With PET-MAD-S 1.6 (machine-learned potential), we obtain for ordered Hf$_{0.5}$Zr$_{0.5}$O$_{2}$ (I4$_{1}$/a, No. 88) an energy of mixing from HfO2 and ZrO2 in the P42/nmc structure of -0.775 meV/atom.